Calculated properties

Formula  Space group  Method  Calculated offset of the absorption onset above the band gap [eV]  Threshold energy for direct absorption of 10 per micrometer [eV]  α at 589 nm (direct transitions only) [per μm]  Ideal solar cell efficiency for a 0.5 μm thick absorber with direct absorption only [%]
Tl3Ba2US6  C2/m  r²SCAN+rVV10 shifted to the HSE06 gap  0.49  3.27  0.00  6.9